Calculated properties

| crystal | symmetry | case | measured | theory | result |
|---|---|---|---|---|---|
| KNa2Sb | Fm-3m | at 6 GPa | KNa2Sb (cubic, AlCu2Mn type, Fm-3m): band gap 1.0 eV (p-type) | GW (G0W0@PBE) | computed E$_g$ (direct) 2.769 eV |
| hexagonal LiSrBi | P6$_3$/mmc, No. 194 | temperature: 600, bands: hse06, carriers: electrons, doping: 19 | - | r2SCAN's bands fitted to HSE06's (with spin-orbit coupling) | E$_{CBM}$ − E$_{VBM}$ of the bands used (HSE06+SOC) 0.58 eV |